Calculated properties

Task: estimate the HSE06 with spin–orbit coupling result for holes in Cu2B2SeS3 [C2].
Answer: thermoelectric power at 900 K and a carrier density of 1e+18 cm⁻³ 693 μV K⁻¹, thermoelectric power at 900 K and a carrier density of 1e+19 cm⁻³ 495 μV K⁻¹, thermoelectric power at 900 K and a carrier density of 1e+20 cm⁻³ 307 μV K⁻¹ and thermoelectric power at 900 K and a carrier density of 1e+21 cm⁻³ 157 μV K⁻¹

Task: estimate the r2SCAN result for Ca2MgIn5 [I4/mmm].
Answer: Re ε_r at 633 nm wavelength -26 and imaginary dielectric function ε_2(633 nm) 16

Q: What does r2SCAN give for MnFe [Pmma]?
A: The average volume per atom is 13.4 A^3/atom.

Task: estimate the BEEF-vdW result for orthorhombic barium iodide [Pnma].
Answer: E_form -1.88 eV/atom
As measured, BaI2 (Pnma) has a formation enthalpy of -602 kJ/mol (298 K).